Computed values

Mg$_{3}$Pt$_{2}$Zn$_{4}$ (P$\bar{3}$m1) by r2SCAN → reflectance at 450 nm 43 %, reflectance at 550 nm 44 %, reflectance at 633 nm 77 %, reflectance at 650 nm 80 %